First-principles data

Pd3Ag4 (C2/m) | r²SCAN | average Bader volume of Pd 16.7 Å^3 | average Bader volume of Ag 16.4 Å^3
Nb<sub>2</sub>MoAu (P4/mmm) | r²SCAN (remark: metallic, and in good metals electrons carry most of the heat) | ratio of bulk modulus to shear modulus 3.65 | compressional wave velocity 4.90 km s⁻¹ | shear-wave speed c<sub>s</sub> 2.19 km s⁻¹ | mean sound speed 2.48 km s⁻¹ | Debye temperature (Θ<sub>D</sub>) 285 K | lower limit of lattice thermal conductivity 0.77 W/m·K
Ca<sub>5</sub>CrSe<sub>6</sub> (C2/m) | HSE | highest spin moment of any atom 3.742 μ_B
c-BN, silicon-silicon pair (Si<sub>B</sub>–Si<sub>B</sub>) | HSE | binding energy of the complex for Si<sub>B</sub><sup>1+</sup> + Si<sub>B</sub><sup>1+</sup> → (Si<sub>B</sub>–Si<sub>B</sub>)<sup>2+</sup> (energy released on pairing) -0.87 eV | binding energy of the complex for Si<sub>B</sub><sup>0</sup> + Si<sub>B</sub><sup>1+</sup> → (Si<sub>B</sub>–Si<sub>B</sub>)<sup>1+</sup> (energy released on pairing) 0.85 eV | binding energy of the complex for Si<sub>B</sub><sup>1-</sup> + Si<sub>B</sub><sup>1+</sup> → (Si<sub>B</sub>–Si<sub>B</sub>)<sup>0</sup> (energy released on pairing) 2.20 eV
YZn<sub>3</sub>N<sub>3</sub> (P6<sub>3</sub>/mmc), p-type conduction | HSE06+SOC | 900 K Seebeck coefficient when doped to 1e+18 carriers per cubic centimeter 684 μV/K | 900 K Seebeck coefficient when doped to 1e+19 carriers per cubic centimeter 486 μV/K | 900 K Seebeck coefficient when doped to 1e+20 carriers per cubic centimeter 289 μV/K | 900 K Seebeck coefficient when doped to 1e+21 carriers per cubic centimeter 102 μV/K
Pm-3m LaAlO3(110) on C2/c Y2GeO5(20-1) | r2SCAN+rVV10 | interface separation energy 1.71 J/m^2 | shortest film–substrate distance 1.84 Å | interface dipole -0.29 eV
KNiScCl6 (P312) | r2SCAN+U+rVV10 | effective mass of electrons 17.00 m_0
SrMg<sub>2</sub>CoH<sub>8</sub> (P-3m1) | r²SCAN | energy above the convex hull 4 meV per atom | E<sub>coh</sub> 2.77 eV atom⁻¹ | mass density 2.98 g/cc
Ba<sub>2</sub>MgS<sub>3</sub> (Pnma) | r2SCAN+rVV10 | average on-site harmonic force constant for barium 77 N/m | average on-site harmonic force constant for magnesium 112 N/m | average on-site harmonic force constant for sulfur 86 N/m
ZnWO<sub>4</sub> (010) with a Ru (10-10) overlayer | r2SCAN+rVV10 | shortest film–substrate distance 2.07 Å | interface dipole 0.411 eV
Na<sub>3</sub>Y<sub>3</sub>HfSe<sub>8</sub> (R-3m) | HSE | calculated E<sub>gap</sub> 2.30 eV
BaIn<sub>5</sub> (P6/mmm) | r²SCAN | volume per atom 29.6 A^3/atom
C18H20N4NiO6 (P-1) | r2SCAN+rVV10 | zz component of the Ni electric-field-gradient tensor in its principal axis system -5.32 ×10²¹ V/m² | η<sub>Q</sub>(Ni) 0.52 | absolute value of eQV_zz/h at the nickel nucleus 20.8 MHz | highest nuclear quadrupole resonance frequency of nickel 10.9 MHz
Sr<sub>2</sub>Sn<sub>2</sub>AsP (P4mm) | r²SCAN | a-axis resistivity at room temperature 39 μΩ·cm | c-axis resistivity at room temperature 200 μΩ·cm
Rb2PaI2Br4 (I4/mmm) | r2SCAN+rVV10 | energy above the convex hull 15 meV per atom | E<sub>coh</sub> 3.66 eV atom⁻¹ | mass density 4.59 g/cc | formation energy E<sub>f</sub> calculated with spin–orbit coupling (SOC) -1.727 eV atom⁻¹
La<sub>6</sub>Sb<sub>3</sub>As<sub>2</sub>P (C2/m) | r2SCAN+rVV10 | elastic stiffness C44 63.1 GPa | elastic stiffness C55 32.2 GPa | elastic stiffness C66 29.1 GPa | elastic stiffness C15 15.3 GPa | elastic stiffness C25 -8.7 GPa | elastic stiffness C35 -8.1 GPa
a-ZrO<sub>2</sub> with a crystalline Nb<sub>3</sub>W overlayer, interfacial oxygen 2 nm⁻² | r²SCAN (remark: a learned potential made the glass) | workfunction of the detached gate metal 4.662 eV | unrelaxed work of separation 3.187 J/m^2
CsLi2TeCl (I4mm) | r2SCAN+rVV10 | Li–Cl nearest-neighbor distance 2.60 Å | Li–Te nearest-neighbor distance 2.67 Å | Cs–Te nearest-neighbor distance 3.84 Å
a-Ti<sub>0.85</sub>Te<sub>0.15</sub>O<sub>2</sub> | r2SCAN+rVV10 (remark: a learned potential made the glass) | average Born effective charge of O -2.60 e | average Born effective charge of Te 4.75 e | average Born effective charge of Ti 5.28 e
GaAl<sub>3</sub>P<sub>3</sub>N (Amm2) | r²SCAN | formation energy -0.61 eV atom⁻¹
SnSiGe<sub>2</sub> (Pmn2<sub>1</sub>) | r²SCAN | average distance d<sub>avg</sub> from Si to the 4 nearest atoms 2.538 Å
CaAu<sub>2</sub>Sn<sub>2</sub> (P4/nmm) | r²SCAN | N_3d(E<sub>F</sub>) of Ca in states/(eV·Ca atom) 0.25 | N_5d(E<sub>F</sub>) of Au in states/(eV·Au atom) 0.091 | N_5s(E<sub>F</sub>) of Sn in states/(eV·Sn atom) 0.060 | N_5p(E<sub>F</sub>) of Sn in states/(eV·Sn atom) 0.44
Ho<sub>4</sub>Sb<sub>3</sub> (I-43d) | r2SCAN+rVV10 | Re(ε) at 633 nm 2.5 | imaginary permittivity ε″ at 633 nm 12
Sr<sub>2</sub>MgAs<sub>2</sub> (Cmc2<sub>1</sub>), interstitial hydrogen atom (H<sub>i</sub>), in the growth that favours it most | r2SCAN+rVV10 with HSE06 band edges | defect formation energy ΔH<sub>D</sub>,q (q = +1, E<sub>F</sub> = E<sub>V</sub>) 0.52 eV | defect formation energy ΔH<sub>D</sub>,q (q = -1, E<sub>F</sub> = E<sub>V</sub>) 2.17 eV